NaCl-type InP
functional: PBEsol
cell volume (Z = 4): 162.1 Å³
volume per atom: 20.26 Å³

rhombohedral perovskite KNbO3
functional: r2SCAN+rVV10
unit cell volume (hexagonal axes, 15 atoms): 193.0 Å³
volume per atom: 12.87 Å³

Cd2TeS (space group P-4m2)
functional: LDA
cell volume V: 113.3 Å³
number of formula units Z: 1

MnCuP4 (space group P2/m)
functional: PBEsol
unit-cell volume: 80.28 Å³
number of atoms in the cell: 6
volume per atom: 13.38 Å³

Ba2 Hg1 Tl3 (space group No. 156)
functional: r2SCAN
unit cell volume (6 atoms): 206.3 Å³

Al4 Cu1 Ni1 (space group No. 12)
functional: LDA
unit-cell volume: 159.3 Å³
number of atoms in the cell: 12
volume per atom: 13.28 Å³

Fe2 Ga1 Y2 (space group No. 71)
functional: HSE06
remark: doubtful
volume of the unit cell (Z = 2): 211.8 Å³

Ag1 Zr3 (space group No. 139)
functional: LDA
unit cell volume (8 atoms): 159.4 Å³

Br2 Pt1 S1 (space group No. 11)
functional: LDA
unit-cell volume (Z = 2): 180.0 Å³

tetragonal MoB
functional: PBEsol
unit cell volume: 162.2 Å³
number of formula units Z: 8
volume per atom: 10.14 Å³

K2MgCoH6 (space group P-3m1)
functional: HSE06
volume of the conventional unit cell: 142.7 Å³
number of atoms in the cell: 10

Ir1 Sb1 Se4 (space group No. 12)
functional: r2SCAN
cell volume V (12 atoms): 305.3 Å³

H2 In1 Sm2 (space group No. 139)
functional: HSE06+D3
volume of the conventional unit cell (10 atoms): 177.2 Å³

CaWO4 (space group P2/c)
functional: r2SCAN
volume of the conventional unit cell: 154.3 Å³
number of formula units Z: 2

Bi5 O15 V3 (space group No. 1)
functional: r2SCAN+U
unit-cell volume: 322.5 Å³
number of atoms in the cell: 23

Ga4 H4 Li3 Rb1 (space group No. 6)
functional: PBEsol
unit cell volume: 217.4 Å³
number of atoms in the cell: 12

P4 Sr1 (space group No. 14)
functional: PBEsol
conventional cell volume (Z = 2): 247.4 Å³

Mn6 Sc1 Sn6 (space group No. 191)
functional: PBE
volume of the conventional unit cell: 226.3 Å³
number of atoms in the cell: 13

B2 C1 Lu1 Ni2 (space group No. 139)
functional: PET-OMat-S (machine-learned potential)
volume of the conventional unit cell (Z = 2): 126.3 Å³

Hf2ZrS3Se3 (space group P31m)
functional: rVV10
volume of the conventional unit cell (Z = 1): 219.0 Å³
volume per atom: 24.34 Å³

As1 Ge1 Zr1 (space group No. 129)
functional: r2SCAN+rVV10
conventional cell volume (6 atoms): 112.5 Å³
volume per atom: 18.75 Å³

PbGeBr6 (space group P312)
functional: SevenNet-l3i5+D3(BJ) (machine-learned potential)
unit cell volume: 270.0 Å³
number of formula units Z: 1

Al1 Pd6 (space group No. 148)
functional: EAM (force field)
volume of the unit cell (hexagonal axes, Z = 3): 314.5 Å³

Al1 Ge1 In1 Mg1 O6 (space group No. 146)
functional: PBEsol
volume of the conventional unit cell (hexagonal axes, 30 atoms): 305.1 Å³

CaNiSi2 (space group Cmcm)
functional: LDA
unit-cell volume: 255.6 Å³
number of atoms in the cell: 16

Ba2Ga4Se3STe4 (space group Pm)
functional: r2SCAN
unit-cell volume: 457.7 Å³
number of formula units Z: 1
volume per atom: 32.69 Å³

CuPtTe3 (space group R3m)
functional: optB86b-vdW
unit cell volume (hexagonal axes, Z = 3): 375.8 Å³

TiS2 (space group P42/nmc)
functional: LDA
cell volume V: 102.7 Å³
number of formula units Z: 2

In2 La2 O2 S1 Se3 (space group No. 26)
functional: SevenNet-0 (machine-learned potential)
cell volume V: 435.7 Å³
number of formula units Z: 2

Ag2 Ca1 Te2 (space group No. 164)
functional: r2SCAN
cell volume (5 atoms): 137.9 Å³

Cl2 Hg3 Te2 (space group No. 199)
functional: r2SCAN+rVV10
unit cell volume (Z = 4): 807.2 Å³

Ge1 Ir1 Ti1 (space group No. 187)
functional: r2SCAN
unit-cell volume: 44.91 Å³
number of formula units Z: 1